compound, space group, method, result
Au2Se, P4/nmm, r2SCAN+rVV10, centroid of the Au-projected phonon DOS 78 cm^-1; centroid of the Se-projected phonon DOS 155 cm^-1
V5Ge3, P63/mcm, r2SCAN, centroid of the V-projected phonon DOS 226 cm^-1; centroid of the Ge-projected phonon DOS 205 cm^-1
D019 Mn3Ga, -, r2SCAN, centroid of the Mn-projected phonon DOS 169 cm^-1; centroid of the Ga-projected phonon DOS 156 cm^-1
L12 VCo3, -, r2SCAN, centroid of the V-projected phonon DOS 204 cm^-1; centroid of the Co-projected phonon DOS 205 cm^-1
PbFeP2O7, "P21/c, No. 14", r2SCAN+U, centroid of the Pb-projected phonon DOS 69 cm^-1; centroid of the Fe-projected phonon DOS 198 cm^-1; centroid of the P-projected phonon DOS 634 cm^-1; centroid of the O-projected phonon DOS 502 cm^-1
Cs2NaFeF6, "Fm-3m, No. 225", r2SCAN+U, centroid of the Cs-projected phonon DOS 78 cm^-1; centroid of the Na-projected phonon DOS 160 cm^-1; centroid of the Fe-projected phonon DOS 273 cm^-1; centroid of the F-projected phonon DOS 252 cm^-1
HoSeF, "Pnma, No. 62", r2SCAN, centroid of the Ho-projected phonon DOS 117 cm^-1; centroid of the Se-projected phonon DOS 141 cm^-1; centroid of the F-projected phonon DOS 288 cm^-1
C11b FeAl2, -, r2SCAN, centroid of the Fe-projected phonon DOS 245 cm^-1; centroid of the Al-projected phonon DOS 316 cm^-1
C14H12CdN8S2, P-1, r2SCAN+rVV10, centroid of the Cd-projected phonon DOS 103 cm^-1; centroid of the C-projected phonon DOS 840 cm^-1; centroid of the N-projected phonon DOS 658 cm^-1; centroid of the H-projected phonon DOS 1637 cm^-1; centroid of the S-projected phonon DOS 231 cm^-1
Sn3(P2O7)2, "P21/c, No. 14", r2SCAN, centroid of the Sn-projected phonon DOS 147 cm^-1; centroid of the P-projected phonon DOS 634 cm^-1; centroid of the O-projected phonon DOS 513 cm^-1
TiSnGeO6, "P-31c, No. 163", r2SCAN, centroid of the Ti-projected phonon DOS 318 cm^-1; centroid of the Sn-projected phonon DOS 195 cm^-1; centroid of the Ge-projected phonon DOS 272 cm^-1; centroid of the O-projected phonon DOS 484 cm^-1
Ag3AuO2, "R-3m, No. 166", r2SCAN, centroid of the Ag-projected phonon DOS 93 cm^-1; centroid of the Au-projected phonon DOS 85 cm^-1; centroid of the O-projected phonon DOS 472 cm^-1
CaCuSb, "P63/mmc, No. 194", r2SCAN, centroid of the Ca-projected phonon DOS 151 cm^-1; centroid of the Cu-projected phonon DOS 130 cm^-1; centroid of the Sb-projected phonon DOS 119 cm^-1
TiFeP, Pnma, r2SCAN, centroid of the Ti-projected phonon DOS 239 cm^-1; centroid of the Fe-projected phonon DOS 216 cm^-1; centroid of the P-projected phonon DOS 339 cm^-1
Na2Mg(SeO4)2·2H2O, "P-1, No. 2", r2SCAN, centroid of the Na-projected phonon DOS 156 cm^-1; centroid of the Mg-projected phonon DOS 312 cm^-1; centroid of the H-projected phonon DOS 1695 cm^-1; centroid of the Se-projected phonon DOS 337 cm^-1; centroid of the O-projected phonon DOS 445 cm^-1
Ta6Ni16Si7, Fm-3m, r2SCAN, centroid of the Ta-projected phonon DOS 123 cm^-1; centroid of the Ni-projected phonon DOS 222 cm^-1; centroid of the Si-projected phonon DOS 354 cm^-1
Ti3VC4, Cmmm, r2SCAN, centroid of the Ti-projected phonon DOS 307 cm^-1; centroid of the V-projected phonon DOS 239 cm^-1; centroid of the C-projected phonon DOS 596 cm^-1
Hg3Te2S, "Cmc21, No. 36", r2SCAN+rVV10, centroid of the Hg-projected phonon DOS 56 cm^-1; centroid of the Te-projected phonon DOS 109 cm^-1; centroid of the S-projected phonon DOS 232 cm^-1
Y2In2SeS3, "P3m1, No. 156", r2SCAN+rVV10, centroid of the Y-projected phonon DOS 148 cm^-1; centroid of the In-projected phonon DOS 47 cm^-1; centroid of the Se-projected phonon DOS 130 cm^-1; centroid of the S-projected phonon DOS 206 cm^-1
NaErS2, "R-3m, No. 166", r2SCAN, centroid of the Na-projected phonon DOS 154 cm^-1; centroid of the Er-projected phonon DOS 108 cm^-1; centroid of the S-projected phonon DOS 232 cm^-1
CaMgSn, "Pnma, No. 62", r2SCAN, centroid of the Ca-projected phonon DOS 146 cm^-1; centroid of the Mg-projected phonon DOS 205 cm^-1; centroid of the Sn-projected phonon DOS 102 cm^-1
Co3Ni, "P63/mmc, No. 194", r2SCAN, centroid of the Co-projected phonon DOS 217 cm^-1; centroid of the Ni-projected phonon DOS 215 cm^-1
γ-Y2Si2O7, "P21/c, No. 14", r2SCAN, centroid of the Y-projected phonon DOS 191 cm^-1; centroid of the Si-projected phonon DOS 591 cm^-1; centroid of the O-projected phonon DOS 485 cm^-1
Ca3(SeO4)(TeO3)2, "P21, No. 4", r2SCAN, centroid of the Ca-projected phonon DOS 211 cm^-1; centroid of the Te-projected phonon DOS 186 cm^-1; centroid of the Se-projected phonon DOS 332 cm^-1; centroid of the O-projected phonon DOS 418 cm^-1
Ba3CaSi2, Ibam, r2SCAN, first moment of the normalized phonon density of states 121 cm^-1; Debye temperature from the mean phonon frequency 231 K; maximum phonon gap 0 cm^-1; zero-point energy (ZPE) 22.4 meV/atom; mass-specific isochoric heat capacity at 298 K 0.284 kJ/(kg K)
alpha-Si3N4, P31c, r2SCAN, centroid of the Si-projected phonon DOS 539 cm^-1; centroid of the N-projected phonon DOS 690 cm^-1
LiO2, "Pbca, No. 61", r2SCAN, first moment of the normalized phonon density of states 356 cm^-1; Debye temperature from the mean phonon frequency 683 K; maximum phonon gap 699 cm^-1; zero-point energy (ZPE) 66.2 meV/atom; mass-specific isochoric heat capacity at 298 K 1.51 kJ/(kg K)
Ag2Cr2TiS6, "P-31m, No. 162", r2SCAN, centroid of the Ag-projected phonon DOS 59 cm^-1; centroid of the Cr-projected phonon DOS 217 cm^-1; centroid of the Ti-projected phonon DOS 171 cm^-1; centroid of the S-projected phonon DOS 249 cm^-1
CrSnMoO6, "P42nm, No. 102", r2SCAN+U, centroid of the Cr-projected phonon DOS 314 cm^-1; centroid of the Sn-projected phonon DOS 209 cm^-1; centroid of the Mo-projected phonon DOS 258 cm^-1; centroid of the O-projected phonon DOS 473 cm^-1
Al5As3Se3, "Pmm2, No. 25", r2SCAN, centroid of the Al-projected phonon DOS 306 cm^-1; centroid of the As-projected phonon DOS 178 cm^-1; centroid of the Se-projected phonon DOS 141 cm^-1
Ba2Zr6BCl17, "I4/m, No. 87", r2SCAN+rVV10, centroid of the Ba-projected phonon DOS 65 cm^-1; centroid of the Zr-projected phonon DOS 196 cm^-1; centroid of the B-projected phonon DOS 622 cm^-1; centroid of the Cl-projected phonon DOS 184 cm^-1
Ba2PaO4, "Pbam, No. 55", r2SCAN, first moment of the normalized phonon density of states 227 cm^-1; Debye temperature from the mean phonon frequency 435 K; maximum phonon gap 10 cm^-1; zero-point energy (ZPE) 42.2 meV/atom; mass-specific isochoric heat capacity at 298 K 0.271 kJ/(kg K)